Simulation summary

CaTiN2 (space group Pmmn)
functional: DFT-LDA
conventional cell volume (8 atoms): 102.0 Å³
volume per atom: 12.76 Å³

lithium sodium carbonate (NaLiCO3) (space group No. 1)
functional: r2SCAN meta-GGA
conventional cell volume: 575.6 Å³
number of formula units Z: 9

SrNbOsGa (space group F-43m)
functional: LAK
conventional cell volume (16 atoms): 305.2 Å³
volume per atom: 19.08 Å³

Hf4CN3 (space group Pm-3m)
functional: SCAN
conventional cell volume: 92.59 Å³
number of formula units Z: 1

cuprite (copper(I) oxide)
functional: PET-OMat-S+D3(BJ) (machine-learned potential)
conventional cell volume (Z = 2): 75.94 Å³

AgHS (space group No. 160)
functional: r2SCAN meta-GGA
conventional cell volume (hexagonal axes): 155.9 Å³
number of atoms in the cell: 9

NbSn2 (space group I4/mcm)
functional: PET-OMat-S (machine-learned potential)
conventional cell volume: 274.2 Å³
number of formula units Z: 4
volume per atom: 22.85 Å³

wurtzite AlN (space group P63mc)
functional: r2SCAN meta-GGA
conventional cell volume: 41.54 Å³
number of formula units Z: 2

Au2MnAl (space group Fm-3m)
functional: r2SCAN meta-GGA
conventional cell volume: 257.9 Å³
number of atoms in the cell: 16

K2AgMnF6 (space group No. 225)
functional: DFT (PBEsol)
conventional cell volume (Z = 4): 613.1 Å³

SrMnFeF7 (space group No. 5)
functional: PBE+U
conventional cell volume (40 atoms): 558.8 Å³

CaCr2As2 (space group No. 164)
functional: DFT-LDA
remark: not the ground state; doubtful: it relaxed to a cell whose proportions differ from the given one's by over 8%
conventional cell volume: 86.93 Å³
number of formula units Z: 1
volume per atom: 17.39 Å³

Fr2NbBr6 (space group No. 225)
functional: r2SCAN+SOC
conventional cell volume: 1330 Å³
number of atoms in the cell: 36
volume per atom: 36.95 Å³

D022 vanadium trialuminide
functional: HSE06 hybrid DFT
conventional cell volume: 115.0 Å³
number of atoms in the cell: 8
volume per atom: 14.37 Å³

Sc4PdAg3 (space group No. 123)
functional: r2SCAN meta-GGA
conventional cell volume (Z = 1): 155.2 Å³

VCrIrSi (space group No. 216)
functional: DFT (PBEsol)
conventional cell volume: 197.9 Å³
number of atoms in the cell: 16
volume per atom: 12.37 Å³

Mg3MnSe4 (space group Pmn21)
functional: r2SCAN+rVV10
conventional cell volume (16 atoms): 413.0 Å³

calcium sulfate (CaSO4) (space group No. 88)
functional: SevenNet-l3i5 (machine-learned potential)
conventional cell volume: 282.1 Å³
number of atoms in the cell: 24
volume per atom: 11.75 Å³

Au7Ni2In2 (space group No. 71)
functional: r2SCAN meta-GGA
conventional cell volume (Z = 2): 386.7 Å³

NiRh3Cu2Al2 (space group No. 42)
functional: DFT (PBEsol)
conventional cell volume (32 atoms): 406.0 Å³

Ba2PbSnO6 (space group No. 123)
functional: MACE-MPA-0 (machine-learned potential)
conventional cell volume (Z = 1): 155.9 Å³

Ge2Sn3Si2C (space group Amm2)
functional: DFT-LDA
conventional cell volume: 351.9 Å³
number of formula units Z: 2
volume per atom: 21.99 Å³

barium germanate (BaGeO3) (space group No. 194)
functional: DFT (PBE)
conventional cell volume: 148.0 Å³
number of atoms in the cell: 10
volume per atom: 14.80 Å³

MgCdCu4 (space group I-4m2)
functional: MACE-MPA-0 (machine-learned potential)
conventional cell volume: 176.4 Å³
number of formula units Z: 2